Calculated properties

CsNi20Sn4Te8 in Cmmm
functional: r2SCAN+rVV10
remark: the magnetic order is undecided
maximum local magnetic moment: 0.14 Bohr magnetons
Js: 0.03 T
magnitude of the spin polarisation P at the Fermi energy: 6 %
lowest energy among non-FM spin configurations, referenced to FM: 0.0 meV per magnetic atom

RbNa2TlBr6 in R3
functional: r2SCAN+rVV10
effective mass of holes in the a–b plane: 4.8 m0
hole mass parallel to the c-axis: 28 m0

C4H16N2O8S2Zn in C2/m, no. 12
functional: r2SCAN+rVV10
bulk modulus B: 20 GPa

P42/mnm TiO2(110) on P63mc CdS(11-20)
functional: r2SCAN+rVV10
work of separation: 0.28 J/m2
smallest cross-interface atomic separation: 2.43 Å
dipole potential step across the interface: -0.53 eV